First-principles data

Calculations on Mo1 Re1 Te4 (P6̄m2) with PBE+D3(BJ) yield a cell volume V (Z = 1) of 145.3 Å³.
With PET-OMAD-S (machine-learned potential), we obtain for Al1 Ga1 In2 N4 (I4̄2m) a cell volume V (16 atoms) of 209.0 Å³.
Calculations on Bi1 I1 La1 Na1 (P4/mmm) with DFT-PBE yield a cell volume V (4 atoms) of 144.9 Å³ and a volume per atom of 36.22 Å³.
Calculations on As1 Lu1 P1 Sc1 (I4̄m2) with DFT-PBE yield a cell volume V (Z = 4) of 336.3 Å³.
With DFT-PBEsol, we obtain for In1 Mg1 Ru1 (Amm2) a unit cell volume of 201.4 Å³, a number of formula units Z of 4 and a volume per atom of 16.78 Å³.
Calculations on Ge1 Sc2 Te4 (Cmme) with DFT-PBEsol yield a unit-cell volume of 778.1 Å³ and a number of atoms in the cell of 28.
With DFT-r2SCAN, we obtain for Ga2 In2 S5 Se1 (C2) a unit cell volume of 415.9 Å³, a number of formula units Z of 2 and a volume per atom of 20.79 Å³.
With DFT (LDA), we obtain for Br1 Mn1 N1 (P6̄m2) (remark: not the ground state) a cell volume of 99.42 Å³ and a number of atoms in the cell of 6.
With DFT-r2SCAN, we obtain for In2AlGaSe4 (P1) a cell volume of 223.4 Å³, a number of formula units Z of 1 and a volume per atom of 27.93 Å³.
With DFT-r2SCAN, we obtain for WMn2 (P63/mmc) a volume of the conventional unit cell (Z = 4) of 157.9 Å³.
With GFN1-xTB (tight binding), we obtain for Si1 Sn1 (I4̄m2) a cell volume V of 75.64 Å³ and a number of formula units Z of 2.
With PBEsol+D3(BJ), we obtain for In1 Sb1 Se3 (R3m) a unit cell volume (hexagonal axes) of 361.1 Å³ and a number of atoms in the cell of 15.
With r2SCAN+rVV10, we obtain for Al1 Te1 (R3m) a volume of the conventional unit cell (hexagonal axes, 12 atoms) of 375.5 Å³ and a volume per atom of 31.29 Å³.
Calculations on Ni2 Sc1 Si2 (I4/mmm) with DFT-r2SCAN yield a cell volume V of 137.1 Å³, a number of formula units Z of 2 and a volume per atom of 13.71 Å³.
With DFT-PBEsol, we obtain for Be4SeO3 (P-43m) a volume of the conventional unit cell of 73.14 Å³, a number of atoms in the cell of 8 and a volume per atom of 9.143 Å³.
With DFT-r2SCAN, we obtain for Ga1 Ir2 Zr1 (P4/mmm) a unit cell volume (4 atoms) of 63.20 Å³.
With mBEEF, we obtain for Au1 Cr1 Fe2 N1 (P4/mmm) (remark: doubtful) a unit cell volume of 60.62 Å³, a number of atoms in the cell of 5 and a volume per atom of 12.12 Å³.
With DFT-r2SCAN, we obtain for L12 ZrPt₃ (Pm3̄m) a unit cell volume (Z = 1) of 65.04 Å³.
Calculations on C1 Hf1 Nb1 (Pmn2₁) with r2SCAN+SOC yield a volume of the unit cell of 91.06 Å³ and a number of formula units Z of 2.
Calculations on Mg9 Y1 (R3̄m) with DFT-r2SCAN yield a unit-cell volume (hexagonal axes) of 713.1 Å³ and a number of atoms in the cell of 30.
With r2SCAN+rVV10, we obtain for OsSiTe (P21/c) a unit-cell volume (12 atoms) of 232.2 Å³.
Calculations on Hf1 O4 Zr1 (Pmmn) with DFT-PBEsol yield a unit-cell volume (12 atoms) of 131.3 Å³.
Calculations on HfTaNb4B8 (C2/m) with DFT-r2SCAN yield a unit cell volume (28 atoms) of 295.8 Å³ and a volume per atom of 10.56 Å³.
Calculations on Al1 In3 P4 (Amm2) with DFT-PBEsol yield a conventional cell volume of 384.9 Å³ and a number of atoms in the cell of 16.
With PET-OMat-S (machine-learned potential), we obtain for Al2 C2 Nb3 W1 (P3m1) a volume of the conventional unit cell of 115.9 Å³ and a number of formula units Z of 1.
Calculations on Al1 La3 (Pmmn) with DFT-r2SCAN yield a unit-cell volume (8 atoms) of 245.6 Å³.
Calculations on Hf1 In2 Pd12 Zr1 (I4/mmm) with HSE12 yield a unit cell volume (32 atoms) of 509.0 Å³ and a volume per atom of 15.91 Å³.
With PET-OMAD-S (machine-learned potential), we obtain for Cd2 Cl3 Ge2 N3 (R3) a cell volume V (hexagonal axes, 30 atoms) of 495.7 Å³.
With DFT-PBEsol, we obtain for Cu2Si (Immm) a volume of the unit cell of 71.15 Å³ and a number of formula units Z of 2.
With DFT-r2SCAN, we obtain for A15 Cr a volume of the unit cell of 90.67 Å³ and a number of atoms in the cell of 8.
Calculations on Mg3 Rh1 Sc4 (P4/mmm) with DFT-r2SCAN yield a unit cell volume of 173.6 Å³ and a number of formula units Z of 1.
With rVV10, we obtain for SiH3F (P21/c) a cell volume (20 atoms) of 249.6 Å³.